First-principles data

Within GAM, W2Re (space group Cmmm) is found to have a unit cell volume of 185.2 Å³ and a number of atoms in the cell of 12.